compound  space group  functional  result
CsVI3  P63/mmc  r2SCAN+U+rVV10  cell volume 385.3 Å³; number of formula units Z 2; volume per atom 38.53 Å³
TaSbO5  Cmmm  GGA-PBEsol  cell volume 518.6 Å³; number of formula units Z 4
Na2SrGe  Fm-3m  r2SCANh  cell volume (16 atoms) 408.8 Å³; volume per atom 25.55 Å³
Li4Zn2P2S  P-3m1  r2SCAN+D4  cell volume (9 atoms) 140.5 Å³
HfTiAl6  P4/mmm  GGA-PBEsol  cell volume 128.2 Å³; number of formula units Z 1
LiBH4  I-4  rev-vdW-DF2  cell volume 101.3 Å³; number of atoms in the cell 12
NaAu2Cl3  I4/mmm  HSEsol  cell volume 292.4 Å³; number of formula units Z 2; volume per atom 24.37 Å³
HgIn2S4  Fd-3m  r2SCAN+rVV10  cell volume 1294 Å³; number of formula units Z 8
TmPS  Pnma  r²SCAN  cell volume 456.5 Å³; number of atoms in the cell 24
Hf2TaIr5  Pbam  SevenNet-0 (machine-learned potential)  cell volume 259.9 Å³; number of atoms in the cell 16
Ti2ZrVSi4  Pmmm  r²SCAN  cell volume 119.3 Å³; number of formula units Z 1
LaPd4Au  Cmmm  r²SCAN  cell volume (12 atoms) 227.1 Å³